First-principles data

CuNiO2 [I41/amd] by r²SCAN → largest atomic moment 1.55 μB, magnetisation 0.00 T
Zr2P3Se [P4mm] by r2SCAN+rVV10 → density 5.59 g/cm³, energy above competing phases 30 meV/atom, cohesive energy 5.42 eV/atom, states at Fermi level 0.18 per eV per atom
cubic AlF6Lu [Pn-3] by r²SCAN → volume 14.6 Å³/atom
tetragonal MnNaS2 [I-42d] by HSE → theoretical band gap 0.99 eV
Cs2UO2Cl4 [C2/m] by r²SCAN → shear modulus 6 GPa, Young's modulus 16 GPa
HfNiBe4 [P-6m2] by r²SCAN → formation energy -0.35 eV/atom
tetragonal BaBiBr2Rb [P4/nmm] by r2SCAN+rVV10 → volume 36.4 Å³/atom
tetragonal B2GaN2P [I-4m2] by MACE-MPA-0 (machine-learned potential) → volume 9.6 Å³/atom